- Sr2PtSb2 [Cmc21, no. 36]: r2SCAN meta-GGA magnetic moment per formula unit 0.00 μB